Calculated properties

According to DFT (r2SCAN), LaAuSb$_2$ (space group P4/nmm) has a mass per unit volume of 9.07 g/cm3, an energy above the convex hull of competing phases of 39 meV atom⁻¹, a crystal binding energy relative to isolated atoms of 3.98 eV/atom and a Fermi-level density of states of 0.24 per eV per atom.

At the r2SCAN+U level, MnBO3 (space group C2/c) shows a mass per unit volume of 4.13 g/cm3.

In experiments on CdCr2O4 (Fd-3m), the density is 5790 kg/m³. At the DFT (PBE) level, spinel CdCr2O4 (space group Fd-3m) shows a mass per unit volume of 5.71 g/cm3, an energy above the convex hull of competing phases of -28 meV atom⁻¹ and a crystal binding energy relative to isolated atoms of 4.80 eV/atom.

In experiments on RbFeS2 (C2/c), the density is 3.21 g/cm³ (X-ray density, X-ray diffraction). At the DFT (PBE) level, RbFeS$_2$ (space group C2/c) shows a mass per unit volume of 3.13 g/cm3, an energy above the convex hull of competing phases of -59 meV atom⁻¹ and a crystal binding energy relative to isolated atoms of 3.82 eV/atom.

According to DFT (PBE), Hf$_2$GeO$_6$ (space group P4$_2$/mnm) has a mass per unit volume of 8.23 g/cm3, an energy above the convex hull of competing phases of 77 meV atom⁻¹ and a crystal binding energy relative to isolated atoms of 6.69 eV/atom.

At the r2SCAN+rVV10 level, K$_2$Tl$_2$Al$_3$F$_{13}$ (space group P$\bar{1}$) shows a mass per unit volume of 4.49 g/cm3, an energy above the convex hull of competing phases of 32 meV atom⁻¹ and a crystal binding energy relative to isolated atoms of 4.84 eV/atom.

At the DFT (r2SCAN) level, BiTaO$_3$Se (space group P2$_1$/m) shows a mass per unit volume of 7.54 g/cm3, an energy above the convex hull of competing phases of 89 meV atom⁻¹ and a crystal binding energy relative to isolated atoms of 5.57 eV/atom.

At the r2SCAN+U level, Ca$_2$MnTeO$_6$ (space group P2$_1$/c) shows a mass per unit volume of 4.89 g/cm3 and an energy above the convex hull of competing phases of -11 meV atom⁻¹.

As measured, BaS2 (YbS2 type, C2/c) has a density of 3.84 g/cm³ (single crystal, X-ray density, X-ray diffraction). At the r2SCAN+rVV10 level, BaS$_2$ (space group I4/mcm) shows a mass per unit volume of 4.09 g/cm3, an energy above the convex hull of competing phases of 25 meV atom⁻¹ and a crystal binding energy relative to isolated atoms of 4.46 eV/atom.

At the DFT (PBE) level, epsilon-Ag$_2$V$_4$O$_{11}$ shows a mass per unit volume of 4.63 g/cm3, an energy above the convex hull of competing phases of 26 meV atom⁻¹ and a crystal binding energy relative to isolated atoms of 5.51 eV/atom.

According to DFT (r2SCAN), NaBa$_2$Ca$_3$ (space group P6$_3$/mmc) has a mass per unit volume of 2.24 g/cm3 and a crystal binding energy relative to isolated atoms of 1.87 eV/atom.

Experiment gives MgTe (P63mc) a density of 3.85 g/cm³ (wurtzite). Experiment gives MgTe (phase not stated) a cohesive energy of 132 kcal/mol, or 2.86 eV per atom (four-coordinate structure). According to DFT (r2SCAN), wurtzite MgTe (space group P63mc) has a mass per unit volume of 3.73 g/cm3, an energy above the convex hull of competing phases of -526 meV atom⁻¹ and a crystal binding energy relative to isolated atoms of 3.05 eV/atom.

In experiments on Fe2O(PO4) (Pnma), the density is 4.18 g/cm³ (single crystal, direct density measurement). According to DFT (r2SCAN), β-Fe$_2$O(PO$_4$) (space group I4$_1$/amd) has a mass per unit volume of 4.14 g/cm3, an energy above the convex hull of competing phases of -33 meV atom⁻¹, a crystal binding energy relative to isolated atoms of 5.37 eV/atom and a Fermi-level density of states of 0.10 per eV per atom.

At the r2SCAN+rVV10 level, K$_2$LiCrBr$_6$ (space group P$\bar{3}$m1) shows a mass per unit volume of 3.61 g/cm3, an energy above the convex hull of competing phases of 3 meV atom⁻¹ and a crystal binding energy relative to isolated atoms of 3.18 eV/atom.

Measurements on AgAuS (petrovskaite) find a density of 9.44 g/cm³ (X-ray density). At the DFT (r2SCAN) level, AgAuS (space group P2$_1$) shows a mass per unit volume of 7.90 g/cm3, an energy above the convex hull of competing phases of -4 meV atom⁻¹ and a crystal binding energy relative to isolated atoms of 3.19 eV/atom.

At the DFT (PBE) level, ZrTa$_3$Nb$_2$N$_3$ (space group Cm) shows a mass per unit volume of 11.48 g/cm3, an energy above the convex hull of competing phases of 13 meV atom⁻¹, a crystal binding energy relative to isolated atoms of 7.70 eV/atom and a Fermi-level density of states of 0.33 per eV per atom.

At the DFT (r2SCAN) level, ordered Mg$_{0.5}$Zn$_{0.5}$Pt (space group P4/mmm) shows a mass per unit volume of 13.46 g/cm3, a crystal binding energy relative to isolated atoms of 4.41 eV/atom and a Fermi-level density of states of 0.22 per eV per atom.

According to DFT (r2SCAN), Cs$_3$ZnAsO (space group P6$_3$mc) has a mass per unit volume of 3.63 g/cm3, an energy above the convex hull of competing phases of 81 meV atom⁻¹ and a crystal binding energy relative to isolated atoms of 2.40 eV/atom.

At the r2SCAN+U level, CuFeF$_6$ (space group R$\bar{3}$) shows a mass per unit volume of 4.07 g/cm3.

At the DFT (r2SCAN) level, Ac$_2$ZnHfO$_6$ (space group I4/m) shows a mass per unit volume of 9.60 g/cm3, an energy above the convex hull of competing phases of 7 meV atom⁻¹ and a crystal binding energy relative to isolated atoms of 6.51 eV/atom.

At the DFT (r2SCAN) level, ZnGaAl (space group Cmcm) shows a mass per unit volume of 5.37 g/cm3, a crystal binding energy relative to isolated atoms of 2.49 eV/atom and a Fermi-level density of states of 0.381 per eV per atom.

At the DFT (PBE) level, Ba5I8Cl2 (space group Immm) shows a mass per unit volume of 3.55 g/cm3, an energy above the convex hull of competing phases of 39 meV atom⁻¹ and a crystal binding energy relative to isolated atoms of 3.48 eV/atom.

According to r2SCAN+rVV10, Rb2ScInCl6 (space group Fm-3m) has a mass per unit volume of 2.84 g/cm3, an energy above the convex hull of competing phases of 72 meV atom⁻¹ and a crystal binding energy relative to isolated atoms of 3.76 eV/atom.

According to DFT (r2SCAN), BaMg$_2$Ga$_2$N$_4$ (space group P4/m) has a mass per unit volume of 5.27 g/cm3, an energy above the convex hull of competing phases of -22 meV atom⁻¹ and a crystal binding energy relative to isolated atoms of 4.16 eV/atom.

At the r2SCAN+U level, Mn$_2$WF$_7$ (space group P$\bar{1}$) shows a mass per unit volume of 5.33 g/cm3.

At the r2SCAN+rVV10 level, CuBr2Cl5 (space group P21/m) shows a mass per unit volume of 3.04 g/cm3 and a crystal binding energy relative to isolated atoms of 2.02 eV/atom.

According to DFT (r2SCAN), Pb$_2$PtO$_6$ (space group Pnnm) (without spin polarization) has a mass per unit volume of 8.56 g/cm3 and a crystal binding energy relative to isolated atoms of 3.97 eV/atom.

According to DFT (r2SCAN), LiMnO4 (space group Cmcm) has a mass per unit volume of 2.93 g/cm3 and a crystal binding energy relative to isolated atoms of 4.20 eV/atom.

At the DFT (r2SCAN) level, LaCl (space group R$\bar{3}$m) shows a mass per unit volume of 4.20 g/cm3, a crystal binding energy relative to isolated atoms of 4.41 eV/atom and a Fermi-level density of states of 0.249 per eV per atom.

As measured, NiBr2 (R-3m) has a density of 5.098 g/cm³ (trigonal) and a cohesive energy of 2.97 eV per atom. At the DFT (r2SCAN) level, CdCl2-type NiBr$_2$ (space group R$\bar{3}$m) shows a mass per unit volume of 4.89 g/cm3, an energy above the convex hull of competing phases of -317 meV atom⁻¹ and a crystal binding energy relative to isolated atoms of 3.14 eV/atom.

At the r2SCAN+D4 level, PtCOCl$_2$ (space group P$\bar{4}$) shows a mass per unit volume of 4.35 g/cm3 and an energy above the convex hull of competing phases of 59 meV atom⁻¹.

According to DFT (r2SCAN), KCo$_2$Se$_2$ (space group I4/mmm) has a mass per unit volume of 5.01 g/cm3 and a crystal binding energy relative to isolated atoms of 3.68 eV/atom.